DFT results

Formula; Symmetry; Case; Theory; Remark; Result
ReBe22; Fd-3m; -; r2SCAN meta-GGA; -; "intraband plasma frequency 3.73 eV; Fermi-surface rms average of vF 5.08 ×10⁵ m/s; interconnect figure of merit ρλ 20.1 ×10⁻¹⁶ Ω m²"
lithium metahafnate; Cmmm; -; G0W0 with spin-orbit coupling; -; theoretical energy band gap 6.64 eV
ScRh3Ga2; Cmmm; -; r2SCAN meta-GGA; metallic, and in good metals electrons carry most of the heat; "bulk-to-shear modulus ratio 2.53; speed of longitudinal sound waves 5.50 km s⁻¹; transverse speed of sound 2.80 km s⁻¹; mean sound velocity vm 3.14 km s⁻¹; θD 384 K; theoretical minimum κL 1.0 W/(m K)"
KPt5; P6/mmm; -; r2SCAN meta-GGA; -; ρλ along the worst axis 12.2 ×10⁻¹⁶ Ω m²
Mg2CdZnO4; Pm; -; GGA-PBEsol; -; "shortest Mg–neighbor distance in the first coordination shell 1.929 angstrom; longest center-to-vertex distance in the Mg coordination polyhedron 2.024 angstrom"
Ag2PbSTe2; Cmc21; -; r2SCAN meta-GGA; -; lowest zone-centre optic mode frequency (negative when imaginary) 20.27 cm⁻¹
CaCoRh4P2; Immm; -; PET-OMat-S (machine-learned potential); -; volume 14.9 Å^3/atom
MgZnMnF6; P-31c; -; r²SCAN+U; -; "shear elastic modulus 39.1 GPa; tensile modulus 103 GPa; negative ratio of transverse to axial strain 0.32; theoretical density 4.07 g cm⁻³; bulk modulus under hydrostatic loading 94.5 GPa; elastic anisotropy index Aᵁ 0.50"
spherocobaltite (cobalt(II) carbonate); -; -; PBE+D3; "D3 may have made this false; in its own antiferromagnetic order"; magnetic moment 0.00 μ_B/atom
Ni3InAl2; -; (110) surface slab, about 8 Å thick (on the ordered crystal's own axes), with Si for the outermost Al; HSE06 hybrid DFT; -; theoretical energy band gap 0.00 eV
NaSrP; P-62m; -; r²SCAN+rVV10; -; "highest lattice vibrational frequency 291 cm⁻¹; highest longitudinal-optic mode frequency at the Brillouin zone centre 291 cm⁻¹; mean vibrational frequency 162 cm⁻¹; Debye characteristic temperature from the first moment of the phonon spectrum 311 K; widest phononic band gap 0 cm⁻¹; zero-point vibrational energy 30.2 meV per atom"
ScCoP; Pnma; (100)-oriented surface, Sc termination above Co; r2SCAN meta-GGA; -; electron work function 2.90 eV